Simulation summary

stannite Cu2MnSnS4 (I-42m) by DFT-r2SCAN => electron density of states mass 0.22 m_e, effective density of conduction states at 300 K 2.7e+18 per cm³, distance to the next conduction band of its spin 1.13 eV, hole mass 1.3 m_e, hole density of states mass 2.0 m_e, effective density of valence states at 300 K 7.3e+19 per cm³
orthorhombic Rb2SrI3Br (Immm, #71) by r2SCAN+rVV10 => electron density of states mass 0.37 m_e, effective density of conduction states at 300 K 5.6e+18 per cm³, distance to the next conduction band 0.35 eV, hole mass 2.8 m_e, hole density of states mass 4.6 m_e, effective density of valence states at 300 K 2.5e+20 per cm³
monoclinic C12H10HgSe2 (P2_1/c, #14) by r2SCAN+rVV10 => electron density of states mass 3.2 m_e, effective density of conduction states at 300 K 1.4e+20 per cm³, distance to the next conduction band 0.20 eV, hole mass 1.8 m_e, hole density of states mass 4.0 m_e, effective density of valence states at 300 K 2e+20 per cm³
rhombohedral LiNbF6 (R-3, #148) by DFT-r2SCAN => electron density of states mass 33 m_e, effective density of conduction states at 300 K 4.8e+21 per cm³, distance to the next conduction band 0.00 eV, hole mass 14 m_e, hole density of states mass 28 m_e, effective density of valence states at 300 K 3.8e+21 per cm³
rhombohedral BiCu3Se3 (R-3, #148) by DFT-r2SCAN => electron density of states mass 0.72 m_e, effective density of conduction states at 300 K 1.5e+19 per cm³, distance to the next conduction band 0.22 eV, hole mass 0.93 m_e, hole density of states mass 4.6 m_e, effective density of valence states at 300 K 2.5e+20 per cm³
cubic Ag2SO4 (Fd-3m, #227) by DFT-r2SCAN => electron density of states mass 0.46 m_e, effective density of conduction states at 300 K 7.9e+18 per cm³, distance to the next conduction band 1.86 eV, hole mass 2.1 m_e, hole density of states mass 4.2 m_e, effective density of valence states at 300 K 2.1e+20 per cm³
monoclinic Cs5RbF6 (C2/m, #12) by DFT-r2SCAN => electron density of states mass 0.43 m_e, effective density of conduction states at 300 K 7.1e+18 per cm³, distance to the next conduction band 1.02 eV, hole mass 2.7 m_e, hole density of states mass 8.4 m_e, effective density of valence states at 300 K 6.2e+20 per cm³
cubic Zr3SnO8 (P-43m, #215) by DFT-r2SCAN => electron density of states mass 2.9 m_e, effective density of conduction states at 300 K 1.2e+20 per cm³, distance to the next conduction band 0.00 eV, hole mass 3.7 m_e, hole density of states mass 16 m_e, effective density of valence states at 300 K 1.6e+21 per cm³
monoclinic LiTcF5 (C2/c, #15) by DFT-r2SCAN => electron density of states mass 6.7 m_e, effective density of conduction states at 300 K 4.4e+20 per cm³, distance to the next conduction band of its spin 0.31 eV, hole mass 16 m_e, hole density of states mass 20 m_e, effective density of valence states at 300 K 2.3e+21 per cm³
AlCrS3 (Pnma) by DFT-r2SCAN => electron density of states mass 4.1 m_e, effective density of conduction states at 300 K 2.1e+20 per cm³, distance to the next conduction band of its spin 0.00 eV, hole mass 2.5 m_e, hole density of states mass 5.5 m_e, effective density of valence states at 300 K 3.2e+20 per cm³
Dy3GaS6 (Cmc21) by DFT-r2SCAN => electron density of states mass 1.7 m_e, effective density of conduction states at 300 K 5.7e+19 per cm³, distance to the next conduction band 0.00 eV, hole mass 0.80 m_e, hole density of states mass 1.5 m_e, effective density of valence states at 300 K 4.6e+19 per cm³
monoclinic Cd2MnS3 (Cm, #8) by DFT-r2SCAN => electron density of states mass 0.24 m_e, effective density of conduction states at 300 K 2.9e+18 per cm³, distance to the next conduction band of its spin 0.90 eV, hole mass 2.4 m_e, hole density of states mass 4.4 m_e, effective density of valence states at 300 K 2.3e+20 per cm³
monoclinic SrCuNiF6 (C2, #5) by r2SCAN+U => electron density of states mass 23 m_e, effective density of conduction states at 300 K 2.8e+21 per cm³, distance to the next conduction band of its spin 2.72 eV, hole mass 48 m_e, hole density of states mass 23 m_e, effective density of valence states at 300 K 2.9e+21 per cm³
triclinic C11H9CuN2O6P (P-1, #2) by r2SCAN+rVV10 => electron density of states mass 12 m_e, effective density of conduction states at 300 K 1e+21 per cm³, distance to the next conduction band of its spin 0.06 eV, distance to the conduction bottom of the other spin 0.25 eV, hole density of states mass 11 m_e, effective density of valence states at 300 K 9.6e+20 per cm³
monoclinic CH6O8P2Pu (P2_1/c, #14) by r2SCAN+rVV10 => electron density of states mass 13 m_e, effective density of conduction states at 300 K 1.2e+21 per cm³, distance to the next conduction band of its spin 0.00 eV, distance to the conduction bottom of the other spin 0.95 eV, hole mass 14 m_e, hole density of states mass 9.4 m_e
hexagonal Mn4OF6 (P6_3mc, #186) by r2SCAN+U => electron density of states mass 0.51 m_e, effective density of conduction states at 300 K 9.2e+18 per cm³, distance to the next conduction band of its spin 1.76 eV, hole mass 8.0 m_e, hole density of states mass 9.6 m_e, effective density of valence states at 300 K 7.4e+20 per cm³
Tl2NbOF5 (I4mm) by r2SCAN+rVV10 => electron density of states mass 8.3 m_e, effective density of conduction states at 300 K 6e+20 per cm³, distance to the next conduction band 0.52 eV, hole mass 0.93 m_e, hole density of states mass 1.7 m_e, effective density of valence states at 300 K 5.7e+19 per cm³
rhombohedral CsNbBr3Cl3 (R3m, #160) by r2SCAN+rVV10 => electron density of states mass 5.8 m_e, effective density of conduction states at 300 K 3.5e+20 per cm³, distance to the next conduction band 0.01 eV, hole mass 2.0 m_e, hole density of states mass 2.4 m_e, effective density of valence states at 300 K 9.3e+19 per cm³
VF4 (Pbam) by r2SCAN+U+rVV10 => electron density of states mass 21 m_e, effective density of conduction states at 300 K 2.3e+21 per cm³, distance to the next conduction band of its spin 0.00 eV, distance to the conduction bottom of the other spin 0.70 eV, hole mass 8.1 m_e, hole density of states mass 20 m_e
cubic Fr2NaBiBr6 (Fm-3m, #225) by r2SCAN+rVV10 => electron density of states mass 1.2 m_e, effective density of conduction states at 300 K 3.4e+19 per cm³, distance to the next conduction band 0.90 eV, hole mass 2.3 m_e, hole density of states mass 7.2 m_e, effective density of valence states at 300 K 4.8e+20 per cm³
monoclinic LiSbSiO5 (C2/c, #15) by DFT-r2SCAN => electron density of states mass 0.47 m_e, effective density of conduction states at 300 K 8.1e+18 per cm³, distance to the next conduction band 3.06 eV, hole mass 2.5 m_e, hole density of states mass 4.5 m_e, effective density of valence states at 300 K 2.4e+20 per cm³
Sr2NiPoO6 (C2/m) by r2SCAN+U => electron density of states mass 0.50 m_e, effective density of conduction states at 300 K 8.8e+18 per cm³, distance to the next conduction band of its spin 1.32 eV, hole mass 0.89 m_e, hole density of states mass 2.1 m_e, effective density of valence states at 300 K 7.7e+19 per cm³
tetragonal SrCa2BN3 (P4/mmm, #123) by DFT-r2SCAN => electron density of states mass 0.40 m_e, effective density of conduction states at 300 K 6.4e+18 per cm³, distance to the next conduction band 0.89 eV, hole mass 0.80 m_e, hole density of states mass 2.7 m_e, effective density of valence states at 300 K 1.1e+20 per cm³
triclinic Cu4O(AsO4)2 (P-1, #2) by DFT-r2SCAN => electron density of states mass 4.9 m_e, effective density of conduction states at 300 K 2.8e+20 per cm³, distance to the next conduction band of its spin 0.04 eV, hole mass 15 m_e, hole density of states mass 13 m_e, effective density of valence states at 300 K 1.2e+21 per cm³
monoclinic K2Sc2TeS6 (C2/m, #12) by r2SCAN+rVV10 => electron density of states mass 13 m_e, effective density of conduction states at 300 K 1.1e+21 per cm³, distance to the next conduction band 0.00 eV, hole mass 1.3 m_e, hole density of states mass 4.2 m_e, effective density of valence states at 300 K 2.1e+20 per cm³
monoclinic C10H7FN2O2 (P2_1, #4) by r2SCAN+rVV10 => electron density of states mass 4.9 m_e, effective density of conduction states at 300 K 2.7e+20 per cm³, distance to the next conduction band 0.00 eV, hole mass 28 m_e, hole density of states mass 20 m_e, effective density of valence states at 300 K 2.3e+21 per cm³
Cs2Cr2O7 (C2/c) by DFT-r2SCAN => electron density of states mass 16 m_e, effective density of conduction states at 300 K 1.6e+21 per cm³, distance to the next conduction band 0.00 eV, hole mass 39 m_e, hole density of states mass 24 m_e, effective density of valence states at 300 K 2.9e+21 per cm³
orthorhombic CeYAl2O6 (Imm2, #44) by r2SCAN+U => electron density of states mass 3.3 m_e, effective density of conduction states at 300 K 1.5e+20 per cm³, distance to the next conduction band of its spin 0.04 eV, distance to the conduction bottom of the other spin 0.19 eV, hole density of states mass 25 m_e, effective density of valence states at 300 K 3.2e+21 per cm³
monoclinic K2CeMgS4 (P2/m, #10) by r2SCAN+rVV10 => electron density of states mass 36 m_e, effective density of conduction states at 300 K 5.4e+21 per cm³, distance to the next conduction band 0.01 eV, hole mass 2.7 m_e, hole density of states mass 4.4 m_e, effective density of valence states at 300 K 2.3e+20 per cm³
rhombohedral Rb2HoGaI6 (R-3, #148) by r2SCAN+rVV10 => electron density of states mass 1.6 m_e, effective density of conduction states at 300 K 5.1e+19 per cm³, distance to the next conduction band 0.23 eV, hole mass 1.2 m_e, hole density of states mass 2.9 m_e, effective density of valence states at 300 K 1.2e+20 per cm³
cubic Cs2MgSnBr6 (Fm-3m, #225) by r2SCAN+rVV10 => electron density of states mass 0.90 m_e, effective density of conduction states at 300 K 2.1e+19 per cm³, distance to the next conduction band 1.53 eV, hole mass 1.1 m_e, hole density of states mass 5.8 m_e, effective density of valence states at 300 K 3.5e+20 per cm³
orthorhombic Ca2AsN3 (Cmce, #64) by DFT-r2SCAN => electron density of states mass 0.88 m_e, effective density of conduction states at 300 K 2.1e+19 per cm³, distance to the next conduction band 0.06 eV, hole mass 0.93 m_e, hole density of states mass 2.4 m_e, effective density of valence states at 300 K 9.4e+19 per cm³